First-principles data

When Mo2SbP in P-6m2 is calculated with LDA, the cell volume V (4 atoms) is 65.24 Å³ and the volume per atom is 16.31 Å³.
When hcp Cu is calculated with GFN1-xTB (tight binding), the cell volume V (2 atoms) is 28.01 Å³ and the volume per atom is 14.01 Å³.
We ran r2SCAN on cubic BaSrMgAl in F-43m, cubic and found that its cell volume V (16 atoms) is 573.1 Å³.
When rhombohedral AlFeB2O6 in R-3, rhombohedral is calculated with PBEsol (remark: not the ground state), the cell volume V (hexagonal axes) is 253.6 Å³ and the number of atoms in the cell is 30.
When tetragonal ordered Hf0.5Zr0.5SiO4 in I-4m2, tetragonal is calculated with PBEsol, the cell volume V is 259.4 Å³ and the number of atoms in the cell is 24.
When Li2FeScSi4O12 in C2 is calculated with r2SCAN+U, the cell volume V is 430.4 Å³, the number of atoms in the cell is 40 and the volume per atom is 10.76 Å³.
When tetragonal Ta8WRe3Au12 in P4mm, tetragonal is calculated with r2SCAN, the cell volume V (Z = 1) is 406.8 Å³ and the volume per atom is 16.95 Å³.
When rhombohedral Mg3Mn3V4O16 in R32, rhombohedral is calculated with r2SCAN+U, the cell volume V (hexagonal axes) is 1786 Å³, the number of atoms in the cell is 156 and the volume per atom is 11.45 Å³.
When ThCr2Si2-type NpCo2Si2 is calculated with HSE06 (remark: not the ground state), the cell volume V (Z = 2) is 145.2 Å³.
We ran PBE+D3 on monoclinic LaVI5O16 in P2_1/c, monoclinic and found that its cell volume V (Z = 4) is 1414 Å³.
When trigonal Cd3Zn3Se5Te in P3m1, trigonal is calculated with MS-PBEl, the cell volume V (12 atoms) is 326.4 Å³.
When orthorhombic Mn2InO5 in Pbam, orthorhombic is calculated with r2SCAN+U, the cell volume V (Z = 4) is 343.7 Å³.
When tetragonal BaZrO3 in I4/mcm, tetragonal is calculated with optPBE-vdW, the cell volume V (20 atoms) is 303.6 Å³ and the volume per atom is 15.18 Å³.
When orthorhombic Rb2Zn5Sb4 in Cmcm, orthorhombic is calculated with HSE06, the cell volume V is 1195 Å³, the number of atoms in the cell is 44 and the volume per atom is 27.17 Å³.
When LiLaRu2O6 in Imm2 is calculated with PBEsol (remark: doubtful), the cell volume V (20 atoms) is 221.1 Å³ and the volume per atom is 11.05 Å³.
When ZnTiNb2O8 in C2/c is calculated with r2SCAN+rVV10, the cell volume V is 525.1 Å³ and the number of formula units Z is 4.
We ran PBE on rock-salt AlN and found that its cell volume V is 67.87 Å³ and its number of formula units Z is 4.
When CsSnBr3 in P4/mbm is calculated with PET-OMAD-S (machine-learned potential), the cell volume V is 376.5 Å³ and the number of atoms in the cell is 10.
When monoclinic HeMn2F6 in C2, monoclinic is calculated with r2SCAN+U, the cell volume V is 229.3 Å³ and the number of atoms in the cell is 18.
When Fe2Mn in I4/mmm is calculated with MACE-MPA-0 (machine-learned potential), the cell volume V is 65.70 Å³ and the number of atoms in the cell is 6.
When tetragonal WMo3 in P4/mmm, tetragonal is calculated with PBE, the cell volume V is 63.55 Å³ and the number of formula units Z is 1.
When orthorhombic AgGe2P3 in Imm2, orthorhombic is calculated with r2SCAN-L, the cell volume V (Z = 2) is 253.5 Å³.
We ran SOGGA on tetragonal MoAl4 in I4/m, tetragonal and found that its cell volume V is 150.0 Å³ and its number of atoms in the cell is 10.
When tetragonal Cu3Ag4 in I4/mmm, tetragonal is calculated with r2SCAN, the cell volume V is 207.1 Å³ and the number of atoms in the cell is 14.